Calculated properties

1. CuInHfS4 in Imma: r2SCAN + spin-orbit coupling (remark: The undoped crystal's own electrons and holes change the coefficient by 10 μV/K or more up to 10¹⁸ per cm³ at 600 K and up to 10¹⁹ at 900 K, and the second set's often at heavier doping and lower temperature too. Those values, of which some even have their sign reversed, hang on the gap, and on giving electrons and holes the same relaxation time. r2SCAN usually makes a gap too narrow. HSE06 gives these bands a gap of 1.29 eV) intrinsic a-axis conductivity normalised by the relaxation time τ at room temperature 4.5e-05 ×10¹⁸ per Ω m s, intrinsic a-axis conductivity normalised by the relaxation time τ at 600 K 0.029 ×10¹⁸ per Ω m s, intrinsic a-axis conductivity normalised by the relaxation time τ at 900 K 0.35 ×10¹⁸ per Ω m s, b-axis electrical conductivity per relaxation time σ/τ of the undoped material at room temperature 4.6e-05 ×10¹⁸ per Ω m s, b-axis electrical conductivity per relaxation time σ/τ of the undoped material at 600 K 0.033 ×10¹⁸ per Ω m s, b-axis electrical conductivity per relaxation time σ/τ of the undoped material at 900 K 0.37 ×10¹⁸ per Ω m s
2. Zr2HfN4 in Cmcm: HSE06 + spin-orbit coupling intrinsic electrical conductivity divided by the relaxation time at 600 K 0.0058 ×10¹⁸ per Ω m s, intrinsic electrical conductivity divided by the relaxation time at 900 K 0.11 ×10¹⁸ per Ω m s
3. CdZnSn2As4 in I-4: r2SCAN + spin-orbit coupling (remark: The undoped crystal's own electrons and holes change the coefficient by 10 μV/K or more up to 10¹⁸ per cm³ at 300 K, up to 10¹⁹ at 600 K and up to 10²⁰ at 900 K, and the second set's often at heavier doping and lower temperature too. Those values, of which some even have their sign reversed, hang on the gap, and on giving electrons and holes the same relaxation time. r2SCAN usually makes a gap too narrow. HSE06 gives these bands a gap of 0.45 eV) intrinsic a-axis conductivity normalised by the relaxation time τ at room temperature 0.17 ×10¹⁸ per Ω m s, intrinsic a-axis conductivity normalised by the relaxation time τ at 600 K 0.70 ×10¹⁸ per Ω m s, intrinsic a-axis conductivity normalised by the relaxation time τ at 900 K 1.5 ×10¹⁸ per Ω m s, undoped electrical conductivity over relaxation time along the c axis at room temperature 0.17 ×10¹⁸ per Ω m s, undoped electrical conductivity over relaxation time along the c axis at 600 K 0.68 ×10¹⁸ per Ω m s, undoped electrical conductivity over relaxation time along the c axis at 900 K 1.5 ×10¹⁸ per Ω m s
4. Rh2ZnSe4 in Fd-3m: r2SCAN + spin-orbit coupling (remark: The undoped crystal's own electrons and holes change the coefficient by 10 μV/K or more up to 10¹⁹ per cm³ at 600 K and up to 10²⁰ at 900 K, and the second set's often at heavier doping and lower temperature too. Those values, of which some even have their sign reversed, hang on the gap, and on giving electrons and holes the same relaxation time. r2SCAN usually makes a gap too narrow. HSE06 gives these bands a gap of 1.17 eV) intrinsic electrical conductivity divided by the relaxation time at room temperature 9.8e-05 ×10¹⁸ per Ω m s, intrinsic electrical conductivity divided by the relaxation time at 600 K 0.081 ×10¹⁸ per Ω m s, intrinsic electrical conductivity divided by the relaxation time at 900 K 0.87 ×10¹⁸ per Ω m s
5. SnZnCu2TeSe3 in Cm: r2SCAN + spin-orbit coupling (remark: The undoped crystal's own electrons and holes change the coefficient by 10 μV/K or more up to 10¹⁹ per cm³ at 300 K, up to 10²⁰ at 600 K and up to 10²⁰ at 900 K, and the second set's often at heavier doping and lower temperature too. Those values, of which some even have their sign reversed, hang on the overlap, and on giving electrons and holes the same relaxation time. r2SCAN can close a real gap. HSE06 gives these bands a gap of 0.48 eV) σ3/τ (undoped, 300 K) 0.72 ×10¹⁸ per Ω m s, σ3/τ (undoped, 600 K) 2.2 ×10¹⁸ per Ω m s, σ3/τ (undoped, 900 K) 4.4 ×10¹⁸ per Ω m s
6. BeSiSb2 in I-42d: r2SCAN + spin-orbit coupling (remark: The undoped crystal's own electrons and holes change the coefficient by 10 μV/K or more up to 10¹⁸ per cm³ at 600 K and up to 10¹⁹ at 900 K, and the second set's often at heavier doping and lower temperature too. Those values hang on the gap, and on giving electrons and holes the same relaxation time. r2SCAN usually makes a gap too narrow. HSE06 gives these bands a gap of 0.73 eV) intrinsic electrical conductivity divided by the relaxation time at room temperature 0.00032 ×10¹⁸ per Ω m s, intrinsic electrical conductivity divided by the relaxation time at 600 K 0.065 ×10¹⁸ per Ω m s, intrinsic electrical conductivity divided by the relaxation time at 900 K 0.51 ×10¹⁸ per Ω m s
7. Sc2Se2S in C2/m: r2SCAN + spin-orbit coupling (remark: The undoped crystal's own electrons and holes change the coefficient by 10 μV/K or more up to 10¹⁸ per cm³ at 900 K, and the second set's often at heavier doping and lower temperature too. Those values hang on the gap, and on giving electrons and holes the same relaxation time. r2SCAN usually makes a gap too narrow. HSE06 gives these bands a gap of 1.41 eV) electrical conductivity per relaxation time σ/τ of the undoped material in its most conductive direction at 600 K 0.0010 ×10¹⁸ per Ω m s, electrical conductivity per relaxation time σ/τ of the undoped material in its most conductive direction at 900 K 0.037 ×10¹⁸ per Ω m s, undoped σ/τ along the second-best conducting axis at 600 K 0.00099 ×10¹⁸ per Ω m s, undoped σ/τ along the second-best conducting axis at 900 K 0.035 ×10¹⁸ per Ω m s, σ3/τ (undoped, 600 K) 0.00089 ×10¹⁸ per Ω m s, σ3/τ (undoped, 900 K) 0.031 ×10¹⁸ per Ω m s
8. AlB2-type hafnium diboride: HSE06 + spin-orbit coupling intrinsic a-axis conductivity normalised by the relaxation time τ at room temperature 510 ×10¹⁸ per Ω m s, intrinsic a-axis conductivity normalised by the relaxation time τ at 600 K 510 ×10¹⁸ per Ω m s, intrinsic a-axis conductivity normalised by the relaxation time τ at 900 K 500 ×10¹⁸ per Ω m s, undoped electrical conductivity over relaxation time along the c axis at room temperature 470 ×10¹⁸ per Ω m s, undoped electrical conductivity over relaxation time along the c axis at 600 K 470 ×10¹⁸ per Ω m s, undoped electrical conductivity over relaxation time along the c axis at 900 K 470 ×10¹⁸ per Ω m s
9. MgBa2AsP in Cmc21: r2SCAN + spin-orbit coupling (remark: The undoped crystal's own electrons and holes change the coefficient by 10 μV/K or more up to 10¹⁸ per cm³ at 900 K, and the second set's often at heavier doping and lower temperature too. Those values hang on the gap, and on giving electrons and holes the same relaxation time. r2SCAN usually makes a gap too narrow. HSE06 gives these bands a gap of 1.37 eV) intrinsic a-axis conductivity normalised by the relaxation time τ at 600 K 0.00018 ×10¹⁸ per Ω m s, intrinsic a-axis conductivity normalised by the relaxation time τ at 900 K 0.011 ×10¹⁸ per Ω m s, b-axis electrical conductivity per relaxation time σ/τ of the undoped material at 600 K 4.1e-05 ×10¹⁸ per Ω m s, b-axis electrical conductivity per relaxation time σ/τ of the undoped material at 900 K 0.0024 ×10¹⁸ per Ω m s, undoped electrical conductivity over relaxation time along the c axis at 600 K 5.7e-05 ×10¹⁸ per Ω m s, undoped electrical conductivity over relaxation time along the c axis at 900 K 0.0040 ×10¹⁸ per Ω m s
10. ordered Mg0.75Hg0.25O in Cmmm: r2SCAN + spin-orbit coupling (remark: The undoped crystal's own electrons and holes change the coefficient by 10 μV/K or more up to 10¹⁸ per cm³ at 900 K, and the second set's often at heavier doping and lower temperature too. Those values hang on the gap, and on giving electrons and holes the same relaxation time. r2SCAN usually makes a gap too narrow. HSE06 gives these bands a gap of 2.09 eV) intrinsic electrical conductivity divided by the relaxation time at 900 K 0.0058 ×10¹⁸ per Ω m s
11. La2N2S in C2/c: HSE06 + spin-orbit coupling electrical conductivity per relaxation time σ/τ of the undoped material in its most conductive direction at 600 K 0.00010 ×10¹⁸ per Ω m s, electrical conductivity per relaxation time σ/τ of the undoped material in its most conductive direction at 900 K 0.013 ×10¹⁸ per Ω m s, undoped σ/τ along the second-best conducting axis at 600 K 5.9e-05 ×10¹⁸ per Ω m s, undoped σ/τ along the second-best conducting axis at 900 K 0.0069 ×10¹⁸ per Ω m s, σ3/τ (undoped, 600 K) 3e-05 ×10¹⁸ per Ω m s, σ3/τ (undoped, 900 K) 0.0034 ×10¹⁸ per Ω m s
12. ZnIn2Te4 in P-42m: HSE06 + spin-orbit coupling intrinsic a-axis conductivity normalised by the relaxation time τ at 600 K 2.3e-05 ×10¹⁸ per Ω m s, intrinsic a-axis conductivity normalised by the relaxation time τ at 900 K 0.0028 ×10¹⁸ per Ω m s, undoped electrical conductivity over relaxation time along the c axis at 600 K 2.4e-05 ×10¹⁸ per Ω m s, undoped electrical conductivity over relaxation time along the c axis at 900 K 0.0029 ×10¹⁸ per Ω m s
13. Al2CaTe4 in P4/nbm: r2SCAN + spin-orbit coupling intrinsic a-axis conductivity normalised by the relaxation time τ at 900 K 0.00033 ×10¹⁸ per Ω m s, undoped electrical conductivity over relaxation time along the c axis at 900 K 0.00051 ×10¹⁸ per Ω m s
14. NdRuAsO in P4/nmm: DFT-HSE06 intrinsic electrical conductivity divided by the relaxation time at room temperature 150 ×10¹⁸ per Ω m s, intrinsic electrical conductivity divided by the relaxation time at 600 K 150 ×10¹⁸ per Ω m s, intrinsic electrical conductivity divided by the relaxation time at 900 K 150 ×10¹⁸ per Ω m s
15. BaAsF in Cmcm: HSE06 + spin-orbit coupling undoped electrical conductivity over relaxation time along the c axis at room temperature 620 ×10¹⁸ per Ω m s, undoped electrical conductivity over relaxation time along the c axis at 600 K 640 ×10¹⁸ per Ω m s, undoped electrical conductivity over relaxation time along the c axis at 900 K 640 ×10¹⁸ per Ω m s
16. ε-indium(II) selenide: r2SCAN + spin-orbit coupling (remark: The undoped crystal's own electrons and holes change the coefficient by 10 μV/K or more up to 10¹⁸ per cm³ at 900 K, and the second set's often at heavier doping and lower temperature too. Those values hang on the gap, and on giving electrons and holes the same relaxation time. r2SCAN usually makes a gap too narrow. HSE06 gives these bands a gap of 1.13 eV) intrinsic electrical conductivity divided by the relaxation time at 600 K 0.0012 ×10¹⁸ per Ω m s, intrinsic electrical conductivity divided by the relaxation time at 900 K 0.029 ×10¹⁸ per Ω m s
17. PbCl2-type thorium disulphide in Pnma: r2SCAN + spin-orbit coupling intrinsic a-axis conductivity normalised by the relaxation time τ at 900 K 0.0013 ×10¹⁸ per Ω m s, b-axis electrical conductivity per relaxation time σ/τ of the undoped material at 900 K 0.0011 ×10¹⁸ per Ω m s, undoped electrical conductivity over relaxation time along the c axis at 900 K 0.0014 ×10¹⁸ per Ω m s
18. BiAl2Sb in I-42d: r2SCAN + spin-orbit coupling (remark: The undoped crystal's own electrons and holes change the coefficient by 10 μV/K or more up to 10¹⁸ per cm³ at 900 K, and the second set's often at heavier doping and lower temperature too. Those values hang on the gap, and on giving electrons and holes the same relaxation time. r2SCAN usually makes a gap too narrow. HSE06 gives these bands a gap of 0.86 eV) intrinsic electrical conductivity divided by the relaxation time at 600 K 0.0028 ×10¹⁸ per Ω m s, intrinsic electrical conductivity divided by the relaxation time at 900 K 0.072 ×10¹⁸ per Ω m s
19. MgCaBaAs2 in Cmc21: r2SCAN + spin-orbit coupling (remark: The undoped crystal's own electrons and holes change the coefficient by 10 μV/K or more up to 10¹⁸ per cm³ at 900 K, and the second set's often at heavier doping and lower temperature too. Those values hang on the gap, and on giving electrons and holes the same relaxation time. r2SCAN usually makes a gap too narrow. HSE06 gives these bands a gap of 1.19 eV) intrinsic a-axis conductivity normalised by the relaxation time τ at 600 K 0.00046 ×10¹⁸ per Ω m s, intrinsic a-axis conductivity normalised by the relaxation time τ at 900 K 0.020 ×10¹⁸ per Ω m s, b-axis electrical conductivity per relaxation time σ/τ of the undoped material at 600 K 0.00012 ×10¹⁸ per Ω m s, b-axis electrical conductivity per relaxation time σ/τ of the undoped material at 900 K 0.0045 ×10¹⁸ per Ω m s, undoped electrical conductivity over relaxation time along the c axis at 600 K 0.00037 ×10¹⁸ per Ω m s, undoped electrical conductivity over relaxation time along the c axis at 900 K 0.015 ×10¹⁸ per Ω m s
20. CaAg2S2 in P-3m1: r2SCAN + spin-orbit coupling intrinsic electrical conductivity divided by the relaxation time at 900 K 0.0042 ×10¹⁸ per Ω m s
21. zirconium(I) bromide (ZrBr) in R-3m: HSE06 + spin-orbit coupling intrinsic a-axis conductivity normalised by the relaxation time τ at room temperature 0.91 ×10¹⁸ per Ω m s, intrinsic a-axis conductivity normalised by the relaxation time τ at 600 K 6.5 ×10¹⁸ per Ω m s, intrinsic a-axis conductivity normalised by the relaxation time τ at 900 K 14 ×10¹⁸ per Ω m s, undoped electrical conductivity over relaxation time along the c axis at room temperature 0.027 ×10¹⁸ per Ω m s
22. Bi2BaSe4 in Cmcm: r2SCAN + spin-orbit coupling (remark: The undoped crystal's own electrons and holes change the coefficient by 10 μV/K or more up to 10¹⁹ per cm³ at 600 K and up to 10²⁰ at 900 K, and the second set's often at heavier doping and lower temperature too. Those values, of which some even have their sign reversed, hang on the gap, and on giving electrons and holes the same relaxation time. r2SCAN usually makes a gap too narrow. HSE06 gives these bands a gap of 0.38 eV) undoped electrical conductivity over relaxation time along the c axis at room temperature 0.0080 ×10¹⁸ per Ω m s, undoped electrical conductivity over relaxation time along the c axis at 600 K 0.32 ×10¹⁸ per Ω m s, undoped electrical conductivity over relaxation time along the c axis at 900 K 1.2 ×10¹⁸ per Ω m s
23. MgSrSi in Pnma: r2SCAN + spin-orbit coupling (remark: The undoped crystal's own electrons and holes change the coefficient by 10 μV/K or more up to 10¹⁸ per cm³ at 300 K, up to 10¹⁹ at 600 K and up to 10²⁰ at 900 K, and the second set's often at heavier doping and lower temperature too. Those values, of which some even have their sign reversed, hang on the gap, and on giving electrons and holes the same relaxation time. r2SCAN usually makes a gap too narrow. HSE06 gives these bands a gap of 0.35 eV) undoped electrical conductivity over relaxation time along the c axis at room temperature 0.011 ×10¹⁸ per Ω m s, undoped electrical conductivity over relaxation time along the c axis at 600 K 0.34 ×10¹⁸ per Ω m s, undoped electrical conductivity over relaxation time along the c axis at 900 K 1.6 ×10¹⁸ per Ω m s
24. SrLiSb in Pnma: HSE06 + spin-orbit coupling intrinsic a-axis conductivity normalised by the relaxation time τ at 600 K 0.00021 ×10¹⁸ per Ω m s, intrinsic a-axis conductivity normalised by the relaxation time τ at 900 K 0.010 ×10¹⁸ per Ω m s, b-axis electrical conductivity per relaxation time σ/τ of the undoped material at 600 K 0.00025 ×10¹⁸ per Ω m s, b-axis electrical conductivity per relaxation time σ/τ of the undoped material at 900 K 0.013 ×10¹⁸ per Ω m s, undoped electrical conductivity over relaxation time along the c axis at 600 K 0.00014 ×10¹⁸ per Ω m s, undoped electrical conductivity over relaxation time along the c axis at 900 K 0.0082 ×10¹⁸ per Ω m s